r²SCAN+rVV10 run on TcKH₂Br₈ (P1̄, #2) finished: distance to the convex hull = 68 meV atom⁻¹, cohesive energy Ec = 2.62 eV/atom, mass per unit volume = 3.62 g/cm^3
r²SCAN shifted to the HSE06 gap run on sodium calcium technetium oxide (Na₃Ca₂TcO₆) (C2/m, #12) finished: refractive index extrapolated to infinite wavelength = 2.06, ion-clamped dielectric constant = 4.26, static electronic birefringence = 0.221, Δn at 589 nm = 0.834, direct optical absorption onset E_onset at 1 μm⁻¹ = 1.76 eV
HSE run on C7H8AuBrN2 (P-1) finished: calculated electronic band gap = 4.19 eV
r²SCAN run on Rb-Au-Ga compound RbAu₄Ga₄ (I4/m, #87) finished: C_abs/V of a small sphere in water (400–700 nm) = 13 μm²/μm³, C_abs/V of a small sphere in water (700–1350 nm) = 4.0 μm²/μm³
r²SCAN+rVV10 and r²SCAN run on wurtzite MgSe finished: phonon frequency ω of the mode with the highest Raman intensity = 268 cm^-1, percent of the area under the Raman spectrum due to the strongest band = 48, scattering efficiency per unit path length and solid angle of the strongest Raman peak = 22 ×10⁻⁹ per cm per sr, total Raman scattering efficiency = 45 ×10⁻⁹ per cm per sr, orientationally averaged clamped-ion permittivity = 4.24; vs experiment: MgSe (rock-salt, Fm-3m): electronic permittivity = 5.95
r²SCAN run on GaTa₄C₂S (P6̄m2, #187) finished: C11 = 340 GPa, C12 = 92.6 GPa, C13 = 177 GPa, C33 = 317 GPa, C44 = 145 GPa
HSE06+BSE run on Mg4TaNbN6 (Cm) finished: lowest direct exciton binding energy = 0.401 eV, index of refraction n at a wavelength of 589 nm accounting for electron-hole attraction = 2.486
r²SCAN run on yttrium iron cobalt boride (YFeCo₃B) (P6/mmm, #191) finished: number of electrons in occupied 2p states per B atom = 2.8, normalized first moment of the occupied B 2p projected density of states about EF = -4.11 eV
r²SCAN run on Y₅P₄Te (Immm, #71) finished: hyperbolic window width = 0.00 eV, interband ε2 averaged over 800–2500 nm = 3.2
HSE run on scandium aluminum nitride (ScAl₃N₄) (Cm, #8) finished: ion-clamped dielectric constant = 4.63, index of refraction = 2.15, optical anisotropy Δn = 0.049, normal-incidence reflectance below the band gap = 0.134, αe = 11.9 Å³ per formula unit
r²SCAN shifted to the HSE06 gap with spin–orbit coupling run on thallium lead mercury chloride (Tl₂PbHgCl₄) (C2/m, #12) finished: n at 589 nm along the indicatrix axis 25° from the crystallographic c axis = 2.35, principal refractive index at 589 nm (45° from a) = 2.60, nb(589 nm) = 2.61
HSE run on scandium zirconium silicide (ScZr₂Si) (I4̄m2, #119) finished: cell volume per atom = 20.1 A^3/atom